Computed values

compound & space group & system & functional & remark & result \\
\hline
YCo2NiZn2 & Cmmm & - & DFT (r2SCAN) & - & net magnetization 0.0 Bohr magnetons per atom \\
film of Re(0001) on ZnF2(100) (rutile structure) & - & - & r2SCAN+rVV10 with HSE06 band edges & the interface didn't stay intact & n-type SBH 1.98 eV \\
Ni2Ru3 & Immm & - & SevenNet-l3i5 (machine-learned potential) & - & bulk elastic modulus 273 GPa \\
Hf3Zn2In & - & (101) film, about 12 Å thick ({301} on the underlying tetragonal axes), with Al for the outermost Zn & hybrid DFT (HSE06) & - & mean density of states in a window of roughly ±0.2 eV centred on EF 0.642 states/eV per atom \\
CoRhSi2Y & I-4m2 & - & DFT (r2SCAN) & - & absorption cross section per unit volume of a small sphere in water from 400 to 700 nm 19 μm²/μm³; absorption cross section per unit volume of a small sphere in water from 700 to 1350 nm 5.6 μm²/μm³ \\
AgBr4NaPb & Imma & - & r2SCAN+rVV10 & - & Ag–Br nearest-neighbor distance 2.63 Å; Na–Br nearest-neighbor distance 2.91 Å; Pb–Br nearest-neighbor distance 3.00 Å \\
Al3Li & I4/mmm & - & DFT (r2SCAN) & - & bulk elastic modulus 68 GPa \\
Cd2MgS3 & Cmc2_1 & temp. 300 K & DFT (r2SCAN) & - & single-grain lattice thermal conductivity κl (a axis, 100 nm grain) 2.4 W/m·K; phonon thermal conductivity in the b direction inside one 100 nm grain 2.7 W/m·K; κL ∥ c (within one 100 nm grain) 3.3 W/m·K \\
ScMnPt6 & P4/mmm & - & DFT (r2SCAN) & - & real part of the dielectric function at 633 nm 8.0; imaginary permittivity ε″ at 633 nm 27 \\
Ca(OH)2 & P21/c & holes & HSE06+SOC & - & maximum PF/τ at 300 K 24 ×10¹⁰ W/(m K² s); maximum PF/τ at 600 K 38 ×10¹⁰ W/(m K² s); maximum PF/τ at 900 K 42 ×10¹⁰ W/(m K² s) \\
CoLaNi4 & Cmmm & (010) facet & DFT (r2SCAN) & - & surface energy γ 1.9 J/m2 \\
tetragonal strontium titanate & - & interstitial sodium diffusion, 1+ charge state & DFT (r2SCAN) & this method missed its lab check & migration barrier in all three dimensions 0.93 eV \\
ZnWO4 & P2/c & - & DFT (r2SCAN) & - & √⟨u_a²⟩ of Zn at 298 K 0.082 Å; rms displacement of Zn along the b axis at 298 K 0.096 Å; √⟨u_a²⟩ of W at 298 K 0.071 Å \\
ClGdO4W & C2/m & - & DFT (r2SCAN) & - & magnitude of ms(Gd) with SOC 6.85 μ_B \\
CuMnO2 & C2/m & - & r2SCAN+U & - & density-of-states mass of conduction electrons 2.0 m₀; effective density of states in the conduction band at 300 K 6.8e+19 cm⁻³; energy separation to the next conduction band of the same spin 1.68 eV; effective hole mass 2.2 m₀; effective hole mass for density of states calculations 5.3 m₀; valence band effective density of states Nv at 300 K 3e+20 cm⁻³ \\
AgInTe4Zn2 & I-42m & silver vacancy (V_Ag) & DD-RSH-CAM & - & acceptor ionization energy (0/−) 0.05 eV; trap depth Ec − Et (0/−) 1.84 eV \\
AgAs3Ba2 & Fmmm & - & r2SCAN+rVV10 & - & unscreened intraband plasma energy 2.46 eV; minimum principal-axis bare plasma energy ħω_p,min 1.25 eV; lowest plasmon frequency 10.67 eV; total solar absorptance of an opaque surface 60 %; fraction of daylight transmitted by a 10-nm-thick film 34 %; energy width ΔE of the hyperbolic window 0.06 eV \\
PdPt2Rh6 & P4_2/mnm & - & DFT (r2SCAN) & - & electric field gradient Vzz at Pd 1.28 ×10²¹ V/m²; η of the EFG at Pd 0.25; absolute value of the nuclear quadrupole coupling constant of palladium 20.5 MHz; highest-frequency Pd NQR line 6.08 MHz \\
KLi2ScI6 & R3 & - & r2SCAN+rVV10 & - & energy above the convex hull 42 meV atom⁻¹; atomization energy per atom 3.13 eV per atom; crystal density 4.05 g/cm³; E_form (SOC) -1.402 eV per atom \\
AgAuPd2 & P4/mmm & - & DFT (r2SCAN) & - & density of states at the Fermi energy including spin-orbit interaction 0.52 per eV per atom \\
GdO8RbW2 & C2/c & - & DFT (r2SCAN) & - & F_vib including zero-point energy at 50 K 67 meV atom⁻¹; F_vib including zero-point energy at 100 K 65 meV atom⁻¹; F_vib including zero-point energy at 200 K 53 meV atom⁻¹; F_vib including zero-point energy at 298 K 34 meV atom⁻¹; F_vib including zero-point energy at 600 K -59 meV atom⁻¹; F_vib including zero-point energy at 1000 K -238 meV atom⁻¹ \\
Al4CdSSb4 & R3m & cadmium vacancy (V_Cd) & r2SCAN+rVV10 with HSE06 band edges & further charges may be stable & number of unpaired electrons per defect of charge -1 1; number of unpaired electrons per defect of charge -2 0.00 \\
Co4SiY & P-6m2 & - & DFT (r2SCAN) & - & mean atomic volume 14 Å³/atom \\
dzharkenite (iron diselenide) & - & (100) facet, spin-paired calculation & r2SCAN+rVV10 & - & surface IP 5.2 eV \\